Computed values

In experiments on ZnS (phase not stated), the thermal conductivity is 27 W/(m K) (polycrystal, CVD, multispectral grade). wurtzite ZnS [P6₃mc, No. 186] (temperature: 300) was studied in Boltzmann equation in PBEsol, where its mean lattice thermal conductivity at 300 K by the Boltzmann equation in PBEsol equals 38.36 W/(m K), its lattice thermal conductivity in its worst direction at 300 K by the Boltzmann equation in PBEsol equals 37.43 W/(m K), its ratio of the best direction's lattice thermal conductivity to the worst's at 300 K by the Boltzmann equation in PBEsol equals 1.07, its mean width of the phonons, as a share of their frequency, at 300 K by the Boltzmann equation in PBEsol equals 1.64 % and its share of the lattice thermal conductivity that is tunnelling between modes at 300 K by the Boltzmann equation in PBEsol equals 0.18 %.